Q: What does r2SCAN meta-GGA give for HfTi2Fe4As4 (Pm)?
A: The conventional cell volume is 171.6 Å³ and the number of atoms in the cell is 11.

Task: estimate the r2SCAN meta-GGA result for Y2PdCuAl4 (Amm2).
Answer: conventional cell volume 296.2 Å³ and number of atoms in the cell 16

Q: What does DFT (PBE) give for tetragonal BTO?
A: The conventional cell volume is 67.18 Å³ and the number of atoms in the cell is 5.

Q: What does r2SCAN meta-GGA give for HgZn2Se3 (Cc)?
A: The conventional cell volume is 594.0 Å³ and the number of atoms in the cell is 24.

Task: estimate the r2SCAN meta-GGA result for ordered In0.25Ga0.75Sb0.75As0.25 (P3m1).
Answer: conventional cell volume 230.8 Å³, number of atoms in the cell 8 and volume per atom 28.85 Å³

Q: What does r2SCAN+rVV10 give for BaGaGeH (P3m1)?
A: The conventional cell volume is 83.72 Å³ and the number of formula units Z is 1.

Task: estimate the r2SCAN meta-GGA result for Sm2MgSe4 (Fd-3m).
Answer: conventional cell volume 1645 Å³, number of formula units Z 8 and volume per atom 29.38 Å³

Q: What does r2SCAN meta-GGA give for HfSn3O8 (P2/m)?
A: The conventional cell volume (12 atoms) is 146.8 Å³.

Task: estimate the rVV10 result for C2H3As (Cmc21).
Answer: conventional cell volume (Z = 4) 325.5 Å³

Task: estimate the AM05 result for KFeO2 (Pbca).
Answer: conventional cell volume (Z = 16) 990.7 Å³

Q: What does r2SCAN+rVV10 give for InTe2 (Pmma)?
A: The conventional cell volume is 859.0 Å³ and the number of formula units Z is 8.

Q: What does DFT-LDA give for Sc4CS3 (Cmmm)?
A: The conventional cell volume (16 atoms) is 249.1 Å³ and the volume per atom is 15.57 Å³.

Task: estimate the HSEsol result for BeZnTe2 (Pmc21).
Answer: conventional cell volume 198.3 Å³ and number of formula units Z 2

Task: estimate the DFT-LDA result for PbMn2SeTe2 (Imm2).
Answer: conventional cell volume (12 atoms) 376.7 Å³

Task: estimate the PBE+D3 result for V5Ge3 (I4/mcm).
Answer: conventional cell volume (Z = 4) 426.6 Å³

Task: estimate the r2SCAN+rVV10 result for rutile-type ruthenium(IV) oxide.
Answer: conventional cell volume 61.92 Å³ and number of formula units Z 2

Task: estimate the DFT (PBE) result for Sc2InN3 (I4/mmm).
Answer: conventional cell volume 143.7 Å³ and number of atoms in the cell 12

Task: estimate the HSE06 hybrid DFT result for BaCuSeF (P4/nmm).
Answer: conventional cell volume (8 atoms) 165.6 Å³ and volume per atom 20.69 Å³

Q: What does PET-OMat-S (machine-learned potential) give for Sc2PbSi (Pmn21)?
A: The conventional cell volume is 176.7 Å³, the number of atoms in the cell is 8 and the volume per atom is 22.08 Å³.

Task: estimate the MACE-MPA-0 (machine-learned potential) result for YZrPt2 (Amm2).
Answer: conventional cell volume (Z = 2) 167.3 Å³

Task: estimate the r2SCAN meta-GGA result for Ag3Hg2In (P2/c).
Answer: conventional cell volume (Z = 2) 236.9 Å³ and volume per atom 19.74 Å³

Task: estimate the r2SCAN meta-GGA result for NbReSi (Ima2).
Answer: conventional cell volume 538.9 Å³, number of formula units Z 12 and volume per atom 14.97 Å³

Q: What does PET-OMat-S (machine-learned potential) give for RhGa2Al6 (P-62m)?
A: The conventional cell volume is 150.1 Å³, the number of formula units Z is 1 and the volume per atom is 16.68 Å³.

Task: estimate the r2SCAN+rVV10 result for In3SbSeS2 (Pmm2).
Answer: conventional cell volume (Z = 1) 212.9 Å³ and volume per atom 30.42 Å³

Q: What does r2SCAN meta-GGA give for LiErSn (P63mc)?
A: The conventional cell volume (Z = 8) is 539.0 Å³.

Q: What does HSEsol give for TlI-type AgCl (Cmcm)?
A: The conventional cell volume (8 atoms) is 157.8 Å³.

Task: estimate the r2SCAN meta-GGA result for Ti (P6/mmm).
Answer: conventional cell volume (3 atoms) 51.04 Å³

Task: estimate the rVV10 result for Hf3Se2 (I4/mmm).
Answer: conventional cell volume (10 atoms) 220.1 Å³

Q: What does r2SCAN+D4 give for C5H3N2Cl5 (P1)?
A: The conventional cell volume is 236.1 Å³, the number of atoms in the cell is 15 and the volume per atom is 15.74 Å³.

Q: What does DFT (PBE) give for ordered Hf0.75Zr0.25O2 (P-1)?
A: The conventional cell volume is 274.4 Å³ and the number of atoms in the cell is 24.

Task: estimate the r2SCAN meta-GGA result for Pd2NiAu3Sn6 (C2/m).
Answer: conventional cell volume 497.0 Å³ and number of formula units Z 2

Q: What does SCAN+rVV10 give for TaP (tantalum phosphide) (Pnma)?
A: The conventional cell volume (8 atoms) is 126.9 Å³.